Computed values

With r²SCAN+rVV10, we obtain for amorphous Si54Sr40Al6 oxide (remark: a learned potential made the glass) a dens. of 3.429 g/cm^3, an elastic modulus of 63.168 GPa, an avg. CN of cations of 5.159, a bond length (mean) of 2.146 Å and a ΔE_form of -3.178 eV per atom.

Calculations on P-4m2 AlInP2(112) [zincblende (110)] with a P-4m2 Ga2AsP(112) [zincblende (110)] overlayer, coincidence cell 2 with r²SCAN+rVV10 yield a W_sep of 1.92 J/m², a shortest interfacial contact distance of 2.36 Å and an interfacial dipole of 0.10 eV.

With r2SCAN, we obtain for Sr in contact with ZnS(110) a specific interfacial energy of -3.95 J/m².

Calculations on tetragonal Ag3Cl2F in I4/mmm with r2SCAN yield a B0 of 51 GPa.

With r²SCAN+rVV10 shifted to the HSE06 gap, we obtain for tetragonal MgHg2CdS4 in I-42m a n(E ⊥ c) at 589 nm of 2.69 and a refractive index for 589 nm light polarised parallel to the c-axis of 2.70.

Calculations on a titanium-for-aluminum substitution (TiAl) in orthorhombic aluminum(III) oxide in Pbcn (in the growth that favours it most) with r²SCAN with HSE06 band edges yield a formation energy (charge +1, Fermi level at VBM) of -2.91 eV, a formation energy (charge -1, Fermi level at VBM) of 7.54 eV and a formation energy (charge -2, Fermi level at VBM) of 15.76 eV.

With r²SCAN+rVV10, we obtain for the Ir(110)/single-layer WS2 junction a work of adhesion W_adh for rigid separation of 1.718 J/m², an equilibrium interlayer distance deq of 2.178 Å and a contact work function of 4.891 eV.

Calculations on C11H8Br2 in P21 with r²SCAN+rVV10 yield a mean atoms-in-molecules (AIM) basin volume for C of 11.5 Å3, a mean atoms-in-molecules (AIM) basin volume for H of 6.1 Å3 and a mean atoms-in-molecules (AIM) basin volume for Br of 36.2 Å3.

Calculations on rhombohedral GaSn2Bi in R3m with r²SCAN+rVV10 yield a reflectance dip wavelength of 550 nm and a reflectance at the dip of 70 %.

With r2SCAN, we obtain for tetragonal Li2La2Pr4Ga in I4mm a V/N of 31.7 Å³ per atom.

Calculations on trigonal SrTiTeO6 in P-31c with r2SCAN yield a Vzz(Sr) of -3.41 ×10²¹ V/m², a Sr-site field-gradient asymmetry parameter of 0.00, a Sr quadrupolar coupling magnitude of 25.2 MHz, a highest-frequency Sr NQR line of 4.19 MHz, a Vzz(Ti) of 1.65 ×10²¹ V/m² and a Ti-site field-gradient asymmetry parameter of 0.00.

With HSE06, we obtain for monoclinic Li3Ni2RuO6 in C2/m a calculated energy gap of 1.94 eV.

Calculations on CB electrons in columbite magnesium metaniobate with r²SCAN + SOC (remark: The electrons are so heavy that they may hop rather than move in bands, which the calculation assumes) yield a peak τ-scaled power factor σS²/τ at 300 K of 10 ×10¹⁰ W/(m K² s), a peak τ-scaled power factor σS²/τ at 600 K of 11 ×10¹⁰ W/(m K² s) and a peak τ-scaled power factor σS²/τ at 900 K of 9.7 ×10¹⁰ W/(m K² s).

Calculations on rhombohedral Mn3VSe8 in R-3m with r²SCAN+rVV10 yield a V quadrupolar coupling magnitude of 3.05 MHz and a highest-frequency V NQR line of 0.654 MHz.

With r²SCAN+U, we obtain for rhombohedral AgMn3(CO3)4 in R32 a crystallographic density Dx of 3.94 g/cm^3.

With MPB, on r²SCAN with the gap of HSE06, we obtain for orthorhombic Bi2InTaO7 in Imma (gap: HSE06, wavelength: 1550, height: 310) a min. pitch of two adjacent waveguides operating at 1550 nm of 1753 nm.

With r2SCAN, we obtain for BeCdSn2P4 in I-4 (remark: signs depend on the cell's orientation) an ionic Pockels coefficient r41 of -0.38 pm/V, an ionic Pockels coefficient r63 of -0.42 pm/V, an ionic Pockels coefficient r51 of 0.04 pm/V and an ionic Pockels coefficient r13 of -0.07 pm/V.

With r2SCAN, we obtain for TiAu4In in Pmmm a reflectance dip wavelength of 520 nm and a reflectance at the dip of 53 %.

With r2SCAN, we obtain for Sr5AgAu in P21/m an average partial charge on strontium by Bader partitioning of 0.92 e, an average partial charge on silver by Bader partitioning of -2.14 e and an average partial charge on gold by Bader partitioning of -2.46 e.

Calculations on cubic WSi in P213 (on the lattice of CrSi) with PBEsol yield a calculated energy gap of 0.00 eV.

Calculations on monoclinic Sr3Ge4Si2 in C2/m with r2SCAN yield a reflectance (λ = 450 nm) of 45 %, a reflectance (λ = 550 nm) of 38 %, a reflectance (λ = 633 nm) of 39 % and a reflectance (λ = 650 nm) of 39 %.

With vdW-DF2, we obtain for monoclinic Mg6S5Se in C2/m (remark: without LO-TO splitting) a highest Γ-point phonon frequency of 343 cm⁻¹.

Calculations on monoclinic Na4MgH6 in Cc with r2SCAN yield a Vzz(Mg) of -1.47 ×10²¹ V/m², a Mg-site field-gradient asymmetry parameter of 0.11, a Mg quadrupolar coupling magnitude of 7.09 MHz and a highest-frequency Mg NQR line of 2.12 MHz.

Calculations on NbAl in P4/mmm with r2SCAN yield an E_form of -0.35 eV per atom.

Calculations on cubic TiAuIn in F-43m (+1% biaxial strain in the (001) plane) with PBEsol on HSE06 bands + SOC yield a directionally averaged electron mobility at 300 K of 258.2 cm² V⁻¹ s⁻¹, a mean electron mobility in the plane of strain at 300 K of 285.5 cm² V⁻¹ s⁻¹, an electron mobility μ⊥ (perpendicular to the strained plane, T = 300 K) of 203.6 cm² V⁻¹ s⁻¹, a hole mobility at 300 K averaged over x, y and z of 51.09 cm² V⁻¹ s⁻¹, an average hole mobility in the strained plane at 300 K of 49.20 cm² V⁻¹ s⁻¹ and a mobility of holes along the normal to the strained plane at T = 300 K of 54.87 cm² V⁻¹ s⁻¹.

Calculations on ErMn2O5 in Pbam (at 300 K) with r²SCAN+U yield a frequency ω at which the normalized cumulative κL reaches 50% of 63 cm⁻¹ and a frequency ω at which the normalized cumulative κL reaches 90% of 194 cm⁻¹.

With revTPSS, we obtain for W3Ni4Pt2 in Immm a V/N of 13.0 Å³ per atom.

With PBEsol, we obtain for rhombohedral Li3MoS3F3 in R3 a conduction-band effective mass of 0.81 m₀.

With r²SCAN+DMFT at 600 K with a fixed double counting, paramagnetic, we obtain for ZrTa3Mn4 in Im-3m (double counting: fixed, bands: r2scan, kelvin: 600) a calculated paramagnetic-phase band gap from dynamical mean-field theory of 0.0 eV.

With r2SCAN, we obtain for a neutral ruthenium vacancy (VRu) (8-fold site) in rhombohedral Hf3Ru4Al in R-3m (32-atom cell) a mean density of states in a window of roughly ±0.4 eV centred on EF of 0.375 states/eV per atom.

With r2SCAN, we obtain for orthorhombic YPt3O6 in Cmmm a hyperbolic bandwidth of 0.42 eV and a mean imaginary part of the interband dielectric function from 800 to 2500 nm of 2.7.

With HSE12, we obtain for tetragonal Pb2KCuS2F2 in P-4m2 a calculated Eg (direct) of 2.845 eV.